compound & space group & method & mean Sr Bader volume [Å3] & mean Cu Bader volume [Å3] & mean Zn Bader volume [Å3] & mean Ge Bader volume [Å3] \\
\hline
Sr2CuZn3Ge4 & P-4m2 & r2SCAN meta-GGA & 18.6 & 16.3 & 16.6 & 23.5 \\